First-principles data

Task: estimate the DFT-r2SCAN result for Zr₅AuBi₃ (P6₃/mcm).
Answer: electronic density of states N(E_F) with SO coupling 0.41 per eV per atom

Task: estimate the DFT-r2SCAN result for NiRhIr (C2/m).
Answer: electronic density of states N(E_F) with SO coupling 1.28 per eV per atom and spin-orbit-corrected cohesive energy E_coh 5.39 eV/atom

Task: estimate the DFT-r2SCAN result for BiSnIrO₆ (P3̄1c).
Answer: electronic density of states N(E_F) with SO coupling 0.30 per eV per atom

Task: estimate the DFT-r2SCAN result for WNiRu2 (P4/mmm).
Answer: electronic density of states N(E_F) with SO coupling 0.49 per eV per atom and spin-orbit-corrected cohesive energy E_coh 6.12 eV/atom

Q: What does DFT-r2SCAN give for Mg₁₁Ni₄Sn₉ (Cmmm)?
A: The electronic density of states N(E_F) with SO coupling is 0.38 per eV per atom.

Q: What does DFT-r2SCAN give for Mg₄NiSn (Immm)?
A: The electronic density of states N(E_F) with SO coupling is 0.25 per eV per atom.

Q: What does r2SCAN+rVV10 give for Ba2GaSnP (P21/m)?
A: The electronic density of states N(E_F) with SO coupling is 0.03 per eV per atom.

Q: What does DFT-r2SCAN give for Mg₈Au₂In (Imm2)?
A: The electronic density of states N(E_F) with SO coupling is 0.30 per eV per atom.

Task: estimate the r2SCAN+rVV10 result for Ba6BiSe2At3 (C2/m).
Answer: electronic density of states N(E_F) with SO coupling 0.44 per eV per atom

Task: estimate the DFT-r2SCAN result for Ag₁₂TeO₇ (R3̄).
Answer: electronic density of states N(E_F) with SO coupling 0.23 per eV per atom

Task: estimate the DFT-r2SCAN result for Hf₂ZrTaCo₈ (R3m).
Answer: electronic density of states N(E_F) with SO coupling 0.62 per eV per atom and spin-orbit-corrected cohesive energy E_coh 5.38 eV/atom

Task: estimate the r2SCAN+rVV10 result for BiSnTe₂ (Cmcm).
Answer: electronic density of states N(E_F) with SO coupling 0.37 per eV per atom